Compound, Space group, Theory, Result
Ti4GeSi7, P-1, r²SCAN+rVV10, volume of the unit cell 343.4 Å³; number of formula units Z 2
PtAu4, R-3m, PBE, "volume of the unit cell (hexagonal axes, 15 atoms) 261.2 Å³; volume per atom 17.42 Å³"
Nb3CoAl3Si2, P-62m, MACE-MPA-0 (machine-learned potential), volume of the unit cell 133.5 Å³; number of formula units Z 1
Co2ZrSi2, I4/mmm, RPBE, volume of the unit cell 137.5 Å³; number of atoms in the cell 10
Mo2Ta, Fd-3m, PET-OMat-S (machine-learned potential), volume of the unit cell 412.1 Å³; number of atoms in the cell 24; volume per atom 17.17 Å³
ordered K0.5Na1.5O, Imma, PBEsol, volume of the unit cell (24 atoms) 443.4 Å³
GdAsSe, P4/nmm, r²SCAN, volume of the unit cell (Z = 2) 136.7 Å³
inverse Heusler GaCoFe2, -, AM05, volume of the unit cell 178.5 Å³; number of atoms in the cell 16; volume per atom 11.15 Å³